formula  space group  theory  remark  formation energy [eV/atom]  experiment
CsCdNpTe3  Cmcm  r2SCAN+rVV10  -  -1.17  -
SnRh2Ba  R-3m  r²SCAN  -  -0.49  -
In2B2PAs3  Cm  optB88-vdW  doubtful: it includes the strain energy of another functional's geometry  0.18  -
Pt2Zr3HfN2  P3m1  r²SCAN  -  -1.32  -
Ca4AsBr5  C2/m  r2SCAN+rVV10  -  -2.12  -
ZnGeO3  Pmma  LDA  doubtful: it includes the strain energy of another functional's geometry  -1.83  -
ZnCaSrSbAs  Cmc21  r2SCAN+rVV10  -  -1.04  -
In3La4  R-3  r²SCAN  -  -0.56  -
InGa4NAs4  Cm  HSE  doubtful: it includes the strain energy of another functional's geometry  -0.28  -
NiPdGe2  Pmc21  r²SCAN  -  -0.33  -
B2 HgNd  -  r²SCAN  -  -0.57  -
ICl  P21/c  revPBE  it relaxed far from the starting structure  -0.17  formation enthalpy -35 kJ/mol (monoclinic)
C10H7CuN7O  P-1  r2SCAN+rVV10  -  0.07  -
InAg3Sc  Cmcm  r²SCAN  -  -0.24  -
InTl3Ba4Sb4  Cm  GGA-PBEsol  -  -0.68  -
PuLiBr6  C2/m  r2SCAN+rVV10  -  -1.34  -
Zn2SiGeSe6  R3  r2SCAN+D3(BJ)  -  -0.39  -
YMoN2  P-1  r²SCAN  -  -1.17  -
GaCr5V6  Immm  r²SCAN  -  -0.03  -
In3PtPd2Y3  P-62m  r²SCAN  -  -0.95  -
Mn2LaGe2  I4/mmm  r²SCAN  -  -0.65  -
MgBeSi2C3  P63/mmc  r²SCAN  -  -0.14  -
Ga2ZnCa3  P4/mmm  r²SCAN  -  -0.40  -
V2CrCl6  P-1  r2SCAN+U+rVV10  -  -1.52  -